baddeleyite-type hafnium oxide, La<sub>Hf</sub>–Ba<sub>Hf</sub> pair by DFT (r2SCAN) (remark: the host may rearrange around Ba_Hf–La_Hf(0); the host may rearrange around Ba_Hf(0)) → binding energy (> 0 is attractive) for (Ba<sub>Hf</sub>-La<sub>Hf</sub>)<sup>0</sup> from Ba<sub>Hf</sub><sup>0</sup> + La<sub>Hf</sub><sup>0</sup> 0.40 eV
C<sub>12</sub>H<sub>10</sub>Cl<sub>2</sub>N<sub>2</sub>Zn (P-1, #2) by r2SCAN+rVV10 shifted to the HSE06 gap → refractive index at 589 nm at 46° to the c axis 1.89, refractive index at 589 nm in a direction 46° from the b axis 2.03, refractive index n at 30° from [100] (λ = 589 nm) 2.18
C<sub>18</sub>H<sub>10</sub>N<sub>4</sub> (C2/c, #15) by r2SCAN+rVV10 shifted to the HSE06 gap → refractive index n<sub>b</sub> at 589 nm 1.58, refractive index at 589 nm at 36° to the c axis 1.94, refractive index n at 45° from [100] (λ = 589 nm) 2.05
TiTaC<sub>2</sub> (P4/mmm, #123), 600 K by DFT (r2SCAN) (remark: metallic, and in good metals electrons carry most of the heat; by r2SCAN, their part is 49 W/(m K) at 300 K; the lattice part leaves out scattering by electrons, so may be too high) → κ<sub>L</sub>,a 18 W/(m K), lattice thermal conductivity along the b axis 18 W/(m K), c-axis lattice thermal conductivity 11 W/(m K)
Nb<sub>5</sub>Ru<sub>6</sub>Sn (Immm, #71) by DFT (r2SCAN) → interband contribution to ε<sub>2</sub> at 3 eV 31, interband contribution to ε<sub>2</sub> at 5 eV 14
non-crystalline Si–C–H (13 at.% Si, 65 at.% C and 22 at.% H, 2.106 g/cc) by r2SCAN+rVV10 (remark: a learned potential made the glass) → Cahill-Pohl minimum thermal conductivity at 300 K 1.7 W/(m K), Cahill minimum lattice thermal conductivity κ<sub>min</sub> at high temperature 2.6 W/(m K), P-wave velocity V<sub>P</sub> 9.61 km/s, transverse sound velocity 5.54 km/s
Hf<sub>2</sub>ZrTiN<sub>4</sub> (P2/m, #10) by DFT (r2SCAN) → density of electronic states at ε<sub>F</sub> 0.35 per eV per atom
Sr6Ag5In (Immm) by DFT (r2SCAN) → interband contribution to ε<sub>2</sub> at 0.5 eV 79, interband contribution to ε<sub>2</sub> at 0.75 eV 33, interband contribution to ε<sub>2</sub> at 1 eV 14, interband contribution to ε<sub>2</sub> at 1.25 eV 9.1, interband contribution to ε<sub>2</sub> at 1.5 eV 5.4, interband contribution to ε<sub>2</sub> at 2 eV 5.8
UVSe3 (Pnma) by DFT (r2SCAN) → conduction-band effective mass 3.70 m0
orthorhombic MnNiGe (Pnma) by r2SCAN+DMFT at 600 K with a fixed double counting → resistivity change with the assumed scattering rate scaled by 0.1 1 %, paramagnetic-state power factor at 600 K from dynamical mean-field theory 0.0 μW/(cm K²), electronic contribution to the thermal conductivity of the paramagnetic phase at 600 K (DMFT) 7.7 W/(m K)
hexagonal Co(10-10) on a matlockite-type PbBrF(001) substrate, lattice match 2 by r2SCAN+rVV10 (remark: this method failed a lab check: work of separation) → interfacial work of separation 0.802 J/m^2
Y<sub>2</sub>Fe<sub>2</sub>GaGe<sub>3</sub> (Amm2, #38), double counting: fixed, bands: r2scan, kelvin: 600 by r2SCAN+DMFT at 600 K with a fixed double counting → share of the density of states projected onto magnetic ions at the poorer gap edge in dynamical mean-field theory (0 if there is no gap or a wide band sets it) 0.00 %